Crystal & Space group & Functional & Bulk elastic modulus [GPa] \\
\hline
CrRuZn & I4mm & DFT-r2SCAN & 170 \\